First-principles data

compound  space group  system  method  remark  result
LiHoW<sub>2</sub>O<sub>8</sub>  P2/c, #13  -  r²SCAN shifted to the HSE06 gap  4f levels left out  onset of direct absorption at 1 per μm 5.27 eV; calculated onset above band gap 0.17 eV; onset of direct absorption at 10 per μm 5.35 eV; direct absorption at 589 nm 0.00 per μm; efficiency of an ideal solar cell 0.5 μm thick by direct absorption 0.0 %
CuIrSiS4  Imma  -  PET-OMat-S (machine-learned potential)  -  shear modulus (Hill average) 57.64 GPa; Young's modulus (Hill average) 145.6 GPa; Poisson's ratio (Hill average) 0.262; longitudinal speed of sound in a polycrystal 5.577 km/s; transverse speed of sound in a polycrystal 3.165 km/s; elastic Debye temperature 407.6 K
LaAl(BO<sub>3</sub>)<sub>2</sub>  R-3, #148  -  r²SCAN+U ΔSCF, scaled to measurement  -  estimated energy of Ce³⁺'s lowest 4f-5d absorption 3.95 eV
K<sub>3</sub>B<sub>3</sub>O<sub>4</sub>(OH)<sub>4</sub>·2H<sub>2</sub>O  Cmc2<sub>1</sub>, #36  -  DFT (r2SCAN)  -  electron density of states mass 0.61 m_e; effective density of conduction states at 300 K 1.2e+19 per cm³; distance to the next conduction band 1.42 eV; hole mass 20 m_e; hole density of states mass 14 m_e; effective density of valence states at 300 K 1.3e+21 per cm³
Cm5Tc2O12  C2/m  -  hybrid DFT (HSE06)  -  calculated least direct gap 1.21 eV
Nb5VRu6  Immm  -  DFT (r2SCAN)  -  colour CIELAB (L*) 83; colour CIELAB (a*) -1; colour CIELAB (b*) 1; colour CIELAB (C*) 1
Pt2Mo-type MoNi<sub>2</sub>  -  (110) facet, terminated by MoNi<sub>2</sub> over MoNi<sub>2</sub>  DFT (r2SCAN)  -  work function 5.0 eV
Mg<sub>3</sub>Y<sub>4</sub>Ru<sub>2</sub>  P2/m, #10  neutral Mg on the Ru site (Mg<sub>Ru</sub>), 36-atom simulation cell, with respect to the elemental phases  DFT (r2SCAN)  -  formation energy 1.1 eV